Simulation summary

| compound | symmetry | functional | result |
|---|---|---|---|
| fluorite-type barium chloride | - | LDA | unit cell volume (Z = 4) 364.1 Å³; volume per atom 30.34 Å³ |
| Fe₂PtPd₃Ni₂ | No. 38 | PET-OMat-S (machine-learned potential) | volume of the conventional unit cell (16 atoms) 217.1 Å³ |